DFT results

With r2SCAN+U, we obtain for Co2SiO4 (Imma) a unit cell volume (Z = 8) of 553.8 Å³.
Calculations on Mg2CaAt6 (C2/m) with r2SCAN+rVV10 yield a unit-cell volume of 709.7 Å³ and a number of atoms in the cell of 18.
With r²SCAN, we obtain for RhNiLa2 (Amm2) a cell volume (8 atoms) of 185.8 Å³.
With DFT-LDA, we obtain for Al2NAs (P-4m2) a unit cell volume of 60.95 Å³ and a number of formula units Z of 1.
With r2SCAN+rVV10, we obtain for Sc2Mg2Se5 (P-1) a cell volume of 404.6 Å³ and a number of atoms in the cell of 18.
Calculations on Al6Eu2CaGe6 (P-31m) with PET-OMat-S (machine-learned potential) yield a unit cell volume (15 atoms) of 333.5 Å³.
Calculations on RuAs3 (P-1) with SevenNet-l3i5 (machine-learned potential) yield a volume of the unit cell of 298.4 Å³ and a number of formula units Z of 4.
Calculations on Zn2MgSrRb4F12 (I4/mmm) with PET-MAD-S 1.6 (machine-learned potential) yield a conventional cell volume (Z = 2) of 611.2 Å³.
Calculations on Er4Ba3O9 (R32) with r²SCAN yield a unit cell volume (hexagonal axes) of 793.9 Å³ and a number of atoms in the cell of 48.
Calculations on Co2Mn2OS3 (C2) with r²SCAN yield a unit cell volume (16 atoms) of 274.4 Å³ and a volume per atom of 17.15 Å³.
Calculations on Hf3Ti5Si8 (Pmm2) with DFT-LDA yield a cell volume V of 242.0 Å³, a number of formula units Z of 1 and a volume per atom of 15.13 Å³.
With r²SCAN, we obtain for HgLi2P4O12 (P2_1/c) a unit-cell volume (Z = 4) of 906.7 Å³.
With r²SCAN, we obtain for B2NAs (P-4m2) a cell volume of 38.28 Å³ and a number of atoms in the cell of 4.
Calculations on TiRuAs (Ima2) with r2SCAN+rVV10 yield a conventional cell volume (36 atoms) of 529.6 Å³.
With GGA-PBEsol, we obtain for Cu3SrO4 (Cmmm) a cell volume V (Z = 2) of 210.3 Å³.
With GGA-PBEsol, we obtain for Hg2SeTe (P3m1) a unit cell volume of 509.5 Å³ and a number of formula units Z of 4.
With PET-MAD-S 1.6 (machine-learned potential), we obtain for A-type yttrium oxide (P-3m1) a unit cell volume of 67.94 Å³ and a number of atoms in the cell of 5.
Calculations on BiTi3 (R-3c) with GGA-PBEsol yield a volume of the unit cell (hexagonal axes) of 432.2 Å³ and a number of formula units Z of 6.
With GGA-PBEsol, we obtain for rock-salt strontium oxide (Fm-3m) a cell volume (Z = 4) of 134.4 Å³ and a volume per atom of 16.80 Å³.
Calculations on SnCo2NiO6 (P-1) with r2SCAN+U+rVV10 yield a cell volume V (Z = 4) of 411.2 Å³.
With GGA-PBEsol, we obtain for FeAlO3 (R32) (remark: not the ground state) a volume of the conventional unit cell (hexagonal axes, Z = 6) of 278.7 Å³.
Calculations on Pb (lead) (Im-3m) with LAK yield a volume of the unit cell (2 atoms) of 70.30 Å³.
Calculations on ScYTe3 (P2_1/m) with HSE yield a unit-cell volume (Z = 2) of 331.2 Å³.
With MACE-MPA-0 (machine-learned potential), we obtain for Pb3SrTa2O9 (P-3m1) a volume of the unit cell of 244.2 Å³, a number of atoms in the cell of 15 and a volume per atom of 16.28 Å³.
Calculations on AlGaO3 (R3c) with GGA-PBE yield a unit cell volume (hexagonal axes, 30 atoms) of 282.6 Å³.
With DFT-LDA, we obtain for CuGe2SnO5 (P3m1) (remark: doubtful: it relaxed to a cell whose proportions differ from the given one's by over 8%) a cell volume (9 atoms) of 120.0 Å³ and a volume per atom of 13.33 Å³.
Calculations on WTi3Si2Ge2 (Pm) with GGA-PBEsol yield a volume of the conventional unit cell (Z = 1) of 120.6 Å³ and a volume per atom of 15.07 Å³.
With r²SCAN, we obtain for HgSO4 (mercuric sulfate) (Pmn2_1) a cell volume V of 154.2 Å³ and a number of atoms in the cell of 12.
With r²SCAN, we obtain for AlPd6V (P4/mmm) a volume of the conventional unit cell (8 atoms) of 115.9 Å³.
With r²SCAN, we obtain for Rh3Sm (P6_3/mmc) a unit cell volume (Z = 6) of 418.8 Å³.
With MACE-MPA-0 (machine-learned potential), we obtain for InAu2 (P6_3/mmc) a unit-cell volume (Z = 2) of 118.8 Å³ and a volume per atom of 19.80 Å³.
Calculations on SnBr2 (tin(II) bromide) (P6_3/m) with HSE yield a unit-cell volume (Z = 6) of 652.0 Å³.